Compound, Symmetry, Case, Theory, Result
monoclinic Ag2HgHfSTe3, "Cm, monoclinic", -, DFT (r2SCAN), lowest zone-center optical phonon frequency (negative if imaginary) 18.97 1/cm
monoclinic PbLu5Y6O18, "Pm, monoclinic", -, DFT (r2SCAN), formation enthalpy -3.56 eV/atom
tetragonal Sr4Nb3O10, "I4/mmm, tetragonal", -, DFT (r2SCAN), formation enthalpy -3.08 eV/atom
tetragonal CeNi2Sb2, "P4/nmm, tetragonal", "V(Ni)⁰, site 2a at 0.75 0.25 0, Ni-rich", DFT (r2SCAN), formation energy before relaxation 0.32 eV; variation of the total magnetic moment 0.1 μ_B